Calculated properties

We ran r²SCAN on NaP2 (C2/m) (at 300 K) and found that its κL,a is 1.4 W/m-K, its b-axis lattice thermal conductivity is 6.6 W/m-K and its c-axis phonon thermal conductivity kph is 1.6 W/m-K. We ran PBEsol+DMFT at 600 K with a fixed double counting, paramagnetic on Cr5Sn (C2/m) (double counting: fixed, bands: pbesol, kelvin: 600) and found that its charge gap of the paramagnetic DMFT solution is 0.0 eV, its DFT+DMFT mass enhancement factor is 2.56, its DMFT-calculated electronic heat capacity coefficient per f.u. is 39.1 mJ/(mol K²), its largest long-lived local moment of the paramagnet along a single axis from dynamical mean-field theory is 1.45 Bohr magnetons and its largest equal-time local moment ⟨m_z²⟩^(1/2) from dynamical mean-field theory (DMFT) is 2.66 Bohr magnetons. We ran r²SCAN on BaGa2Ge2O8 (P21/c, no. 14) and found that its high-frequency edge of the phonon DOS is 902 cm^-1, its highest longitudinal-optic mode frequency at the Brillouin zone centre is 902 cm^-1, its phonon band centre is 380 cm^-1, its Debye temperature θD from the average phonon frequency is 729 K, its largest phonon band gap is 124 cm^-1 and its ZPE is 70.7 meV per atom. We ran r²SCAN on Y4GaPS2 (P2/m, no. 10) and found that its elastic constant C44 is 70.2 GPa, its elastic constant C55 is 66.1 GPa, its elastic constant C66 is 48.8 GPa, its elastic constant C15 is -13.8 GPa, its elastic constant C25 is 21.6 GPa and its elastic constant C35 is 1.1 GPa. We ran optB88-vdW on Au2AgSn2 (P-3m1, no. 164) and found that its heat of formation is -0.02 eV atom⁻¹. We ran HSE06 + SOC on valence-band holes in Mg3Cu2Zn2P4 (P-3m1, no. 164) and found that its maximum PF/τ at 900 K with a Seebeck coefficient of at least 100 μV/K in magnitude is 22 ×10¹⁰ W/(m K² s). When Ag3Ru4 (R-3m, no. 166) (+2% equibiaxial strain in (0001)) is calculated with r²SCAN, the density of states within about 0.2 eV of the Fermi energy is 0.956 states/eV per atom, the strain-induced change in total energy is 15.27 meV per atom and the mean in-plane stress σ∥ (positive = tensile) is 8.072 GPa. When TiSi(001) on top of YVO4(100) is calculated with r2SCAN+rVV10 with HSE06 band edges (remark: this method failed a lab check: a barrier's change between two metals on one substrate), the Schottky barrier Φn is 0.34 eV and the Schottky barrier Φp is 4.11 eV. We ran r2SCAN+rVV10 on a (10-11)-oriented surface of Ba5Bi3 (P63/mcm, no. 193) (outermost layer Bi, subsurface a half-occupied layer of Ba and Ba) and found that its Δz of surface Bi (positive away from the slab center) is -0.82 angstrom. When SnSbAsSe (R3m, no. 160) is calculated with r2SCAN+rVV10 shifted to the HSE06 gap, the static index of refraction (electronic only) is 2.90, the electronic dielectric constant is 8.39, the refractive index at 589 nm is 3.45, the Δn (long-wavelength limit) is 0.489, the birefringence value (Δn) at λ = 589 nm is 0.682 and the direct absorption edge (α = 1 μm⁻¹) is 2.01 eV. When LaAlS3 (P21/c, no. 14) is calculated with r²SCAN, the formation energy relative to the convex hull is 92 meV per atom, the cohesive energy Ec is 5.11 eV atom⁻¹ and the ρ_calc is 3.66 g/cm³. We ran r²SCAN on La2Pd4GaSn (P-3m1) and found that its unscreened intraband plasma energy is 4.61 eV, its smallest principal Drude plasma energy ħω_p is 2.68 eV, its lowest volume plasmon energy Ep is 11.77 eV, its LSPR quality factor −ε′/ε″ (λ = 633 nm) is 0.38, its solar energy absorption of an opaque layer is 41 % and its fraction of daylight transmitted by a 10-nm-thick film is 49 %. When HfNi6Ga (P4/mmm) is calculated with r²SCAN, the ρλ along the worst axis is 19.9 ×10⁻¹⁶ Ω m² and the current spin polarization is 8 %. We ran LDA on Sc3ZrSn2N2 (P3m1) and found that its density of states within about 0.4 eV of the Fermi energy is 0.392 states/eV per atom. We ran GGA-PBEsol on dimolybdenum nitride (P-31m, no. 162) and found that its minimum optical phonon frequency ω_min at the Γ point (imaginary modes negative) is 142.8 cm^-1. When SrAt2·2H2O (C2/c, no. 15) is calculated with r2SCAN + SOC, the valence-band spin splitting is 0.00 meV, the valence-band spin-splitting coefficient α is 0.00 eV Å, the conduction-band spin splitting is 0.00 meV and the conduction-band spin-splitting coefficient α is 0.00 eV Å. When a neutral S vacancy defect (Vac_S) (site 3 of 3) in FeMn2S4 (Cm, no. 8) (cell size N_atoms = 28) is calculated with HSE, the density of states within about 0.4 eV of the Fermi energy is 0.182 states/eV per atom, the spin polarization near EF is 15.19 %, the cell spin magnetic moment is 5.537 Bohr magnetons and the maximum local spin moment is 4.246 Bohr magnetons. We ran r²SCAN on orthorhombic CZGeS and found that its elastic constant C11 is 133 GPa, its elastic constant C12 is 61.3 GPa, its elastic constant C13 is 45.9 GPa, its elastic constant C22 is 132 GPa, its elastic constant C23 is 46.9 GPa and its elastic constant C33 is 168 GPa. We ran mBJ on ordered Pb3SnS3.5Se0.5 (Pmmm, no. 47) and found that its calculated largest Eg near the Fermi energy is 0.494 eV and its calculated energy gap between occupied and unoccupied states is 0.494 eV. We ran r2SCAN shifted to the HSE06 gap on BiBO3 (R3m) and found that its refractive index perpendicular to the c axis at 589 nm is 2.17 and its RI at 589 nm (along c) is 2.02. When α-platinic oxide (P-3m1, no. 164) (absolute temperature 300 K) is calculated with r2SCAN+rVV10, the third- to second-order force ratio F3/F2 in percent at classical thermal displacements is 11, the four-phonon share of heat-carrying phonon scattering in per cent is 4 and the percentage of lattice thermal conductivity from wave-like tunnelling is 0.00. When PdZn3 (Pmmn, no. 59) is calculated with r²SCAN, the g(EF) is 0.24 per eV per atom. When Mg2ZnP2 (P3m1, no. 156) is calculated with r²SCAN, the high-frequency edge of the phonon DOS is 408 cm^-1, the highest longitudinal-optic mode frequency at the Brillouin zone centre is 408 cm^-1, the phonon band centre is 216 cm^-1, the Debye temperature θD from the average phonon frequency is 414 K, the largest phonon band gap is 7 cm^-1 and the ZPE is 40.1 meV per atom. When Li2TiTeO6 (Fm-3m, no. 225) is calculated with GGA-PBEsol, the median ħω of optical transitions is 6.021 eV. We ran r2SCAN with HSE06 band edges on a K-on-Na antisite defect (K_Na) in moskvinite KNa2YSi6O15 (at the chemical potential limit most favorable to the defect) and found that its energy of defect formation with the Fermi level at the gap centre is 0.36 eV. When the (10-1) surface of Fe8Co2Cu (C2/m) is calculated with r²SCAN, the E_vac − EF is 4.55 eV. When CuAl(10-1) deposited on Ti2AlC(0001) is calculated with r2SCAN+rVV10, the W_sep is 3.78 J/m^2, the shortest distance across the interface is 2.53 angstrom and the work function difference (CuAl minus Ti2AlC) is -0.296 eV. We ran r2SCAN+rVV10 with HSE06 band edges on substitutional Pb on the Bi site (Pb_Bi) in Bi6WO12 (R-3, no. 148) and found that its photoluminescence linewidth at 300 K for recombination of a conduction-band electron with the defect in charge state 0 is 0.56 eV. We ran HSE on Ca on Hf's site next to Lu on Hf's site in monoclinic HfO2 (P21/c) (remark: the host may rearrange around Ca_Hf–Lu_Hf(0); the host may rearrange around Ca_Hf–Lu_Hf(-1)) and found that its (-1/0) thermodynamic transition level above the valence band edge is 0.85 eV and its (-1/0) thermodynamic transition level below the conduction band edge is 4.84 eV. When Rb2AlH5 (P4/mmm, no. 123) is calculated with r²SCAN, the heat of formation is -0.31 eV atom⁻¹. When CsGdCdSe3 (Cmcm, no. 63) is calculated with r2SCAN+rVV10 and HSE06, the static dielectric constant ε0 is 10.9. When NbGaGe (Cmcm, no. 63) is calculated with r²SCAN, the ρ_calc is 7.99 g/cm³, the energy relative to the most stable decomposition products is 12 meV per atom, the cohesive energy Ec is 4.73 eV atom⁻¹ and the density of states at the Fermi level is 0.24 per eV per atom.